Simulation summary

Task: estimate the DFT (r2SCAN) result for LiMnTe2 (Pc).
Answer: maximum local magnetic moment 4.20 Bohr magnetons, saturation magnetization 0.00 T, absolute spin polarisation at the Fermi level 0.0 % and energy advantage of parallel spin alignment over the best alternative arrangement -12 meV per magnetic atom

Q: What does DFT-LDA give for Mo3SnS4Se4 (Pmm2) (remark: doubtful: it includes the strain energy of another functional's geometry)?
A: The ΔEf is -0.59 eV atom⁻¹.

Q: What does DFT (PBE) give for CdSe (P6_3/mmc)?
A: The N(E) within ~0.2 eV of EF is 0.020 states/eV per atom and the relative energy vs. the wurtzite polymorph is 176.5 meV atom⁻¹.

Task: estimate the r²SCAN+rVV10 result for Sb2As2O3Cl6 (P-4).
Answer: crystal density 3.08 g cm⁻³, energy above the convex hull of competing phases 53 meV atom⁻¹ and E_coh per atom 3.29 eV atom⁻¹

Task: estimate the DFT (r2SCAN) result for InRhO3 perovskite.
Answer: ΔEf -1.33 eV atom⁻¹

Q: What does r²SCAN+rVV10 give for Sb4Te3 (R-3m)?
A: The net magnetization is 0.00 μB per atom.

Task: estimate the rVV10 result for a nanosheet of orthorhombic SnSe (Pnma) (number of layers: 3).
Answer: average nearest-neighbor distance 2.790 angstrom, thickness excluding van der Waals radii 14.80 angstrom and mean interlayer distance 5.935 angstrom

Q: What does r²SCAN with independent particles and HSE06's gap, where absorption reaches 1 per μm give for PdBr4 (P2/c) (gap: HSE06, wavelength: 589, thickness: 500) (remark: by direct transitions alone, 0.29 eV above the indirect gap)?
A: The absorption onset (α = 1 μm⁻¹) is 1.30 eV.